At the HSE06, as a correction to r2SCAN+rVV10 level, the (101) surface of chalcopyrite silver indium sulfide (I-42d) (against: CdS) shows a surface ionisation energy calculated with HSE06 of 6.30 eV and a surface EA (HSE06) of 4.74 eV.